Computed values

At the DFT-LDA level, TiTa₂N (No. 129) shows a cell volume of 108.4 Å³, a number of formula units Z of 2 and a volume per atom of 13.55 Å³.

At the r2SCANh level, Ca₁₆TiGe₁₅O₄₈ (No. 2) shows a conventional cell volume (Z = 1) of 824.0 Å³.

At the SevenNet-l3i5 (machine-learned potential) level, Nb₂ZrO₆ (No. 71) shows a volume of the unit cell of 197.4 Å³, a number of formula units Z of 2 and a volume per atom of 10.97 Å³.

At the PET-OMAD-S (machine-learned potential) level, ZrScP₄ (No. 191) shows a volume of the unit cell (6 atoms) of 95.94 Å³.

According to r2SCAN meta-GGA, PdPtCu (P3m1) has a unit cell volume (3 atoms) of 42.12 Å³.

According to HISS+SOC, CsGaBiH (No. 156) (remark: doubtful: the k-mesh, or the interpolation on it, may be too coarse) has a unit cell volume of 120.5 Å³, a number of formula units Z of 1 and a volume per atom of 30.12 Å³.

At the r2SCAN meta-GGA level, MgHf₂Pt₄Zn (No. 166) shows a unit-cell volume (hexagonal axes) of 399.4 Å³ and a number of formula units Z of 3.

At the HSE06 hybrid DFT level, RbNiSbF₆ (No. 143) shows a volume of the unit cell of 161.8 Å³, a number of atoms in the cell of 9 and a volume per atom of 17.97 Å³.